Calculations on GaB₂As₂Sb [P3m1] with HSE06 hybrid DFT yield a volume of the conventional unit cell of 108.1 Å³ and a number of formula units Z of 1.
Calculations on UHgRb₂Cl₆ [P2₁/m] with r2SCAN+rVV10 yield a volume of the conventional unit cell of 677.2 Å³ and a number of formula units Z of 2.
With HSE06 hybrid DFT, we obtain for NiNbSi [P4/nmm] a volume of the conventional unit cell of 80.14 Å³ and a number of atoms in the cell of 6.
With r2SCAN meta-GGA, we obtain for α-CsHF2 [I4/mcm] a volume of the conventional unit cell (16 atoms) of 290.9 Å³.
With PET-OMat-S (machine-learned potential), we obtain for Sn₂Mg₃S₂Te₃ [R3m] a volume of the conventional unit cell (hexagonal axes) of 770.1 Å³, a number of atoms in the cell of 30 and a volume per atom of 25.67 Å³.
Calculations on SnIn₃ [Pm3̄m] with PET-OMat-S (machine-learned potential) yield a volume of the conventional unit cell of 110.6 Å³ and a number of atoms in the cell of 4.
Calculations on GaHf₂N [P6₃/mmc] with r2SCAN meta-GGA yield a volume of the conventional unit cell of 123.0 Å³ and a number of atoms in the cell of 8.
Calculations on PdErO₂ [R3̄m] with SevenNet-0 (machine-learned potential) yield a volume of the conventional unit cell (hexagonal axes) of 193.8 Å³ and a number of atoms in the cell of 12.